First-principles data

compound; symmetry; case; method; transition level above valence band (+1/0) [eV]; transition level above valence band (0/-1) [eV]
monoclinic zirconium(IV) fluoride (ZrF4); P2_1/c; Nb dopant on a Zr site; r2SCAN with HSE06 band edges; 5.14; 7.51